Simulation summary

Compound & Space group & Case & experiment & Functional & Remark & Sommerfeld parameter γ [mJ/(mol K²)] \\
\hline
RuGeSi & P4/nmm & (001) surface, 5.4 Å film & - & PBEsol+DMFT & - & 5.121 \\
YNi2Ge2 & I4/mmm & - & - & PBEsol+DMFT & - & 8.780 \\
TiZr$_{2}$Si$_{6}$ & C222 & - & - & PBEsol+DMFT & - & 9.432 \\
RuIrCaGe$_{2}$ & I-4m2 & - & - & PBEsol+DMFT & - & 6.510 \\
CuC$_{2}$N$_{2}$S$_{2}$ & P-1 & - & - & PBEsol+DMFT & not the ground state & 11.158 \\
PdRu$_{2}$Si$_{2}$ & P4/mbm & - & - & PBEsol+DMFT & - & 6.445 \\
Hf4VC2N3 & I4mm & - & - & PBEsol+DMFT & - & 11.51 \\
B2 GaCo & - & at 6 GPa & - & PBEsol+DMFT & - & 3.518 \\
Hf3FeIr2 & P4/mmm & - & - & PBEsol+DMFT & - & 26.754 \\
RhWTi$_{2}$ & - & (110)-oriented slab, about 9 Å thick & - & PBEsol+DMFT & - & 9.232 \\
Cr6PdPtN2 & Fm-3m & - & - & PBEsol+DMFT & - & 75.39 \\
Ti4MnAg3 & P4/mmm & - & - & PBEsol+DMFT & - & 29.816 \\
Nb$_{2}$TaSi$_{6}$ & C222 & - & - & PBEsol+DMFT & - & 8.379 \\
Sc2NiAs & - & (010) film, about 9 Å thick (on the ordered crystal's own axes) & - & PBEsol+DMFT & - & 12.384 \\
ordered Zr$_{0.25}$Ti$_{0.75}$Te$_{2}$ & R-3m & -0.5% uniaxial strain along [1-100] & - & PBEsol+DMFT & - & 2.292 \\
Pd$_{3}$Pt & R-3m & - & - & PBEsol+DMFT & - & 18.572 \\
PtRu$_{3}$ & Pm-3m & on the lattice of Fe3Pt & - & PBEsol+DMFT & - & 11.536 \\
YTi2Ga4 & I4/mmm & - & - & PBEsol+DMFT & - & 18.494 \\
ScZrRuPt & F-43m & - & - & PBEsol+DMFT & - & 7.212 \\
Nb3Pd & Pm-3n & - & - & PBEsol+DMFT & - & 11.396 \\
CaCoNiGe2 & I-4m2 & - & - & PBEsol+DMFT & - & 14.695 \\
CuAsN2 & P1 & - & - & PBEsol+DMFT & - & 3.184 \\
hcp Ru & P63/mmc & - & Sommerfeld coefficient = 3 mJ/(mol K²) & PBEsol+DMFT & - & 2.185 \\
Ti3Sn & I4/mmm & - & - & PBEsol+DMFT & - & 12.664 \\
NiAl6 & R-3 & (0001) surface, 11.2 Å film & - & PBEsol+DMFT & - & 8.484 \\
NiSrSe$_{2}$ & Cmcm & - & - & PBEsol+DMFT & - & 1.048 \\
CuNi$_{2}$Ti & Pmmn & (001) facet, 4.4 Å film & - & PBEsol+DMFT & - & 10.592 \\
TmCo2B2C & I4/mmm & (100) surface, 6.9 Å film & - & PBEsol+DMFT & - & 14.574 \\
MoW$_{2}$Ta & C2/m & - & - & PBEsol+DMFT & - & 3.356 \\
CoLaSr & Cmcm & - & - & PBEsol+DMFT & - & 6.402 \\
IrFeLaSi$_{2}$ & I-4m2 & (100) facet, 6.1 Å film & - & PBEsol+DMFT & - & 64.55 \\
AlTi & R-3m & - & - & PBEsol+DMFT & - & 7.124 \\